First-principles data

With PBE, we obtain for K2PdC2 (P-3m1) a volume of the unit cell (Z = 1) of 122.0 Å³.
Calculations on Cs3As2Cl9 (P-3m1) with r2SCAN+rVV10 yield a volume of the unit cell of 413.0 Å³ and a number of formula units Z of 1.
With r2SCAN, we obtain for La3Pd2 (R-3) a volume of the unit cell (hexagonal axes, Z = 9) of 1268 Å³.
Calculations on Ba2Zn2SiGa (P-6m2) with PBEsol yield a volume of the unit cell of 159.8 Å³ and a number of formula units Z of 1.
With r2SCAN+D3(BJ), we obtain for Fr2Ga2P2O (C2/m) a volume of the unit cell (14 atoms) of 356.8 Å³ and a volume per atom of 25.48 Å³.
With LDA, we obtain for GaCl3 (C2/m) a volume of the unit cell of 420.6 Å³, a number of formula units Z of 4 and a volume per atom of 26.29 Å³.
Calculations on Cd3ZnS2Te2 (Pm) with PET-MAD-S 1.6 (machine-learned potential) yield a volume of the unit cell of 227.3 Å³, a number of formula units Z of 1 and a volume per atom of 28.42 Å³.
Calculations on zinc-blende AlP (F-43m) with PBEsol yield a volume of the unit cell (8 atoms) of 163.6 Å³.